First-principles data

With DFT-r2SCAN, we obtain for Sr3Pt7Sn2 in R-3m, #166 a field gradient Vzz (Sn) of -13.1 ×10²¹ V/m² and a field gradient's asymmetry (Sn) of 0.00.